1. alpha-yttrium trialuminide: PET-OMAD-S (machine-learned potential) unit cell volume (Z = 2) 152.9 Å³
2. Ta₅La₄PbRb₃O₂₁ (space group P2₁/m, no. 11): r2SCAN unit cell volume 1135 Å³, number of atoms in the cell 68, volume per atom 16.69 Å³
3. CaPbTi2O6 (space group Pmm2): SevenNet-l3i5 (machine-learned potential) unit cell volume 136.4 Å³, number of formula units Z 1
4. ErBaP₂O₈ (space group P3̄m1, no. 164): PBEsol unit cell volume 187.1 Å³, number of formula units Z 1
5. Al₁₅AgNi₂Ti₃ (space group Cm, no. 8): EAM (force field) (remark: doubtful: it relaxed to a cell whose proportions differ from the given one's by over 8%) unit cell volume 689.9 Å³, number of formula units Z 2, volume per atom 16.43 Å³
6. Ga₁₀AgLa₂ (space group C2/m, no. 12): PBEsol (remark: doubtful: it relaxed to a cell whose proportions differ from the given one's by over 8%) unit cell volume (Z = 2) 508.0 Å³
7. YAcSr₂O₄I₂ (space group Amm2, no. 38): r2SCAN unit cell volume 489.3 Å³, number of formula units Z 2
8. PdYAs (space group P6₃mc, no. 186): HSE06 unit cell volume (Z = 2) 118.6 Å³